r²SCAN predicts that BeP$_2$ [#15] has a total (electronic + ionic) dielectric constant of 9.3.

r²SCAN gives Nd$_3$SbO$_7$ [#63] an average Bader volume of Nd of 16.5 Å^3, an average Bader volume of Sb of 9.2 Å^3 and an average Bader volume of O of 14.6 Å^3.

r²SCAN predicts that VNiIrGa [#119] has an interband part of Im ε(ω) at a photon energy of 3 eV of 27 and an interband part of Im ε(ω) at a photon energy of 5 eV of 9.5.

MS1 gives ScAl$_5$N$_6$ [#115] (-1.6% (110) biaxial strain) an elastic strain energy of 4.991 meV/atom and an average in-plane stress (tensile positive) of -4.322 GPa.

r²SCAN predicts that Cu$_4$Be$_3$Zn [#123] has a cell volume per atom of 10.3 Å³ per atom.

LAK predicts that CaPtPb$_2$O$_6$ [#65] (+1.5% axial strain in the [100] direction) has a theoretical band gap of 0.00 eV.

r2SCAN+U+rVV10 gives NiH$_2$P$_2$O$_6$·6H$_2$O [#14] an average Bader charge of Ni of 1.42 e, an average Bader charge of H of 0.64 e, an average Bader charge of P of 3.05 e and an average Bader charge of O of -1.37 e.

r2SCAN+U gives MgPuO$_4$ [#14] an average Bader volume of Mg of 4.9 Å^3, an average Bader volume of Pu of 13.8 Å^3 and an average Bader volume of O of 14.6 Å^3.

r²SCAN gives YRhTeO$_6$ [#163] (remark: without LO-TO splitting) a highest phonon wavenumber at q = 0 (without LO–TO splitting) of 716 cm^-1.

r²SCAN predicts that ZrNb2C2 [Immm] has a high-energy cut-off of the phonon spectrum of 82 meV.

HSE06 gives AgCuScF$_6$ [#15] a high-frequency dielectric constant ε$_∞$ of 2.31, a real part of the refractive index of 1.52, a double refraction of 0.067, a sub-gap reflectivity R of 0.043 and an electronic polarizability of 9.39 Å³ per formula unit.

r²SCAN gives Sc2Ti2N3 [C2/m] a product of resistivity and electron mean free path along the least favourable axis of 31.2 ×10⁻¹⁶ Ω m².